Compound	Symmetry	Functional	Magnetic moment [μB/formula unit]
Ba2In2Bi3	#63	r2SCAN	0.00